DFT results

rigid-ion Morse (force field) gives Mg2Zr3O8 [P63mc] a volume of the unit cell of 331.6 Å³ and a number of formula units Z of 2.
PBEsol gives LuScGa4S8 [C2/m] a volume of the unit cell of 566.1 Å³ and a number of formula units Z of 2.
r²SCAN gives LaLu(BO3)2 [R-3] a volume of the unit cell (hexagonal axes, Z = 3) of 376.5 Å³.
HSE06 predicts that LuTiNbO6 [P1] has a volume of the unit cell of 111.3 Å³ and a number of formula units Z of 1.
MACE-MPA-0 (machine-learned potential) gives LaPdSn [F-43m] a volume of the unit cell (12 atoms) of 332.0 Å³.
r²SCAN predicts that LiAgPdCl6 [P312] has a volume of the unit cell (Z = 1) of 190.3 Å³ and a volume per atom of 21.14 Å³.
rev-vdW-DF2 gives Cu3InCl6 [P31m] a volume of the unit cell (10 atoms) of 234.8 Å³.
r2SCANh predicts that BaSm2CuO5 [Pnma] has a volume of the unit cell of 517.0 Å³ and a number of formula units Z of 4.
PBEsol predicts that In2AlAsSb2 [P3m1] has a volume of the unit cell of 366.4 Å³, a number of atoms in the cell of 12 and a volume per atom of 30.53 Å³.
LDA predicts that ReO3-type AlF3 has a volume of the unit cell (4 atoms) of 45.49 Å³ and a volume per atom of 11.37 Å³.
r²SCAN predicts that LiMg2Ga [Fm-3m] has a volume of the unit cell (16 atoms) of 289.6 Å³.
optB86b-vdW gives MoGe2 [P6222] a volume of the unit cell (9 atoms) of 138.4 Å³.
r²SCAN gives Cr2CoRh [I4/mmm] a volume of the unit cell (8 atoms) of 103.3 Å³.
r2SCAN+D3(BJ) predicts that MgS [P42/mnm] has a volume of the unit cell (Z = 4) of 186.1 Å³.
CHGNet 0.3.0 (machine-learned potential) gives La2FeAlO6 [R-3] a volume of the unit cell (hexagonal axes) of 354.5 Å³ and a number of atoms in the cell of 30.
r²SCAN gives In5Al3N4As4 [R3m] a volume of the unit cell (hexagonal axes) of 932.5 Å³ and a number of atoms in the cell of 48.
HSE06 gives Cu2CdSiTe4 [Ama2] a volume of the unit cell of 909.8 Å³, a number of formula units Z of 4 and a volume per atom of 28.43 Å³.
r2SCAN+rVV10 gives Pd9AlIn2 [Immm] a volume of the unit cell of 367.5 Å³ and a number of formula units Z of 2.
r²SCAN gives LiCrSe2 [Fd-3m] a volume of the unit cell (Z = 16) of 1179 Å³.
PBE gives SrPd2Ge2 [I4/mmm] a volume of the unit cell of 204.5 Å³ and a number of formula units Z of 2.
LDA gives Zr3S4Se2 [Cm] a volume of the unit cell (Z = 2) of 394.5 Å³.
r²SCAN predicts that Li2BeTeBr2 [R3m] has a volume of the unit cell (hexagonal axes, 18 atoms) of 435.2 Å³ and a volume per atom of 24.18 Å³.
r²SCAN gives Sc3V2Si3 [P63/mcm] a volume of the unit cell of 266.2 Å³ and a number of formula units Z of 2.
r2SCAN+SOC gives NbAu3 [Pmmn] a volume of the unit cell (8 atoms) of 138.0 Å³.